r2SCAN run on BaYPd4Ge2Si2 (P4/mmm, no. 123) finished: cell volume per atom = 19 A^3/atom
r²SCAN+rVV10 run on C12H22N10O8 (P-1, no. 2) finished: shortest H–O distance = 0.98 Å, shortest H–N distance = 1.03 Å, shortest C–H distance = 1.09 Å, shortest O–N distance = 1.24 Å, shortest N–N bond length = 1.27 Å, shortest C–N distance = 1.35 Å
r²SCAN+U run on Rb2CuClF3 (Aea2, no. 41) finished: shortest Cu–F distance = 1.90 Å, shortest Cu–Cl distance = 2.35 Å, shortest Rb–F distance = 2.88 Å
HSEsol run on Mg2PtPd3 (010) (Cmmm, no. 65), slab thickness = 12.1 Å (remark: doubtful) finished: DOS within ~0.2 eV of E_F = 0.305 states/eV per atom
HSE06 run on MgAl2O4 spinel (Fd-3m), (100) surface, ending in half a plane of Mg over 2 O, from the bulk band edges finished: surface electron affinity = 0.3 eV
HSE06 run on Ba2MnNbO6 (I4/mmm, no. 139) finished: calculated band gap = 2.5 eV
HSE06 run on YHfB4 (Immm, no. 71) (remark: doubtful: it includes the strain energy of another functional's geometry) finished: formation enthalpy = -0.8 eV per atom
r²SCAN+U shifted to the HSE06 gap run on SrVO3 (P-1, no. 2) finished: zero-frequency electronic refractive index = 1.93, optical dielectric constant = 3.72, RI at 589 nm = 1.98, optical birefringence (λ → ∞) = 0.161, birefringence Δn at 589 nm = 0.178, constringence = 27
r2SCAN run on CaAu3Zn2 (Cmcm, no. 63) finished: formation enthalpy = -0.5 eV per atom
HSE06 run on Ra2GdCu2CoO7 (Pmmm, no. 47) finished: calculated smallest valence-to-conduction band separation at the same k-point = 1.67 eV
HSE06 run on monoclinic Ga2O3, V_Ga defect (remark: the host may rearrange around v_Ga(-2); v_Ga can rearrange into a lower defect) finished: total magnetic moment in charge state -2 = 1 Bohr magnetons
r2SCAN run on CoPdP (P4/nmm, no. 129), V_Co^{0} defect, Co-rich regime finished: defect formation enthalpy ΔH_f = 1.1 eV